## ZrVAs₂ in P6₃mc
SevenNet-l3i5 (machine-learned potential) results
remark: not the ground state
shear modulus (Hill average): 40.48 GPa
Young's modulus (Hill average): 108.0 GPa
elastic constant C11: 145.6 GPa
elastic constant C12: 83.32 GPa
elastic constant C13: 99.01 GPa
elastic constant C33: 122.2 GPa

## MgAl₂Te₄ in Ama2
MACE-MPA-0 (machine-learned potential) results
shear modulus (Hill average): 13.71 GPa
Young's modulus (Hill average): 35.45 GPa
Poisson's ratio (Hill average): 0.293
longitudinal speed of sound in a polycrystal: 3.365 km/s
transverse speed of sound in a polycrystal: 1.821 km/s
elastic Debye temperature: 187.2 K

## BaSr₂Cu in R-3m
SevenNet-l3i5 (machine-learned potential) results
shear modulus (Hill average): 7.41 GPa
Young's modulus (Hill average): 19.70 GPa
elastic constant C11: 29.48 GPa
elastic constant C12: 11.78 GPa
elastic constant C13: 15.40 GPa
elastic constant C33: 29.67 GPa

## ZrSn5N8 in R-3m
PET-OMat-S (machine-learned potential) results
shear modulus (Hill average): 95.75 GPa
Young's modulus (Hill average): 239.5 GPa
elastic constant C11: 307.2 GPa
elastic constant C12: 98.97 GPa
elastic constant C13: 82.85 GPa
elastic constant C33: 296.4 GPa